Calculated properties

We ran GGA-PBEsol on the (11-23) surface of Zr2VAl3 [R-3m] and found that its vacuum work function is 4.11 eV.